First-principles data

lutetium pyrosilicate in #12, point defect Mg_Lu by r2SCAN with HSE06 band edges (remark: further charges may be stable) → unpaired electrons (charge 0) 1, unpaired electrons (charge -1) 0.00
Rb2NaAl6F21 (rubidium sodium aluminum fluoride) in #5, vanadium at the aluminum position, site 4c at 0.19 0.22 0.31 by r2SCAN with HSE06 band edges (remark: By its imaginary polar vibration the perfect crystal would distort at 0 K, and these numbers are for the undistorted form) → unpaired electrons (charge +2) 0.00, unpaired electrons (charge +1) 1, unpaired electrons (charge 0) 2, unpaired electrons (charge -1) 3
rutile titania in #136, point defect P_i by r2SCAN with HSE06 band edges (remark: further charges may be stable) → unpaired electrons (charge +5) 0.00, unpaired electrons (charge +4) 1
Sr2ZnS3 in Pnma, N on S's site, site 4c at 0.01 0.25 0.4 by r2SCAN with HSE06 band edges → unpaired electrons (charge +3) 0.00, unpaired electrons (charge +2) 1, unpaired electrons (charge +1) 0.00, unpaired electrons (charge 0) 1, unpaired electrons (charge -1) 0.00